r2SCAN gives Ag4 Ba2 Sn5 in No. 71 a plasma energy of 3.99 eV, a v_F,rms of 6.40 ×10⁵ m/s, a λ × ρ_0 of 22.0 ×10⁻¹⁶ Ω m², a min. plasma freq. of 2.94 eV, a Drude plasma energy (maximum over directions) of 5.23 eV and a ρ × λ (best axis) of 14.8 ×10⁻¹⁶ Ω m².
r2SCAN gives Ca1 La6 Mg5 in No. 65 a resistivity–mean free path product along the worst axis of 35.3 ×10⁻¹⁶ Ω m².
r2SCAN predicts that La2 Mn1 S6 V1 in No. 14 has a d_NN(Mn–S) of 2.37 Å, a d_NN(V–S) of 2.39 Å and a d_NN(La–S) of 2.88 Å.
r²SCAN with HSE06 band edges predicts that the Al_Si defect in As1 Mg1 P1 Si1 in No. 24 (under the most favorable growth conditions for the defect) has an E_form at the VBM (q = +1) of 1.63 eV, an E_form at the VBM (q = 0) of 1.50 eV and an E_form at the VBM (q = -1) of 1.54 eV.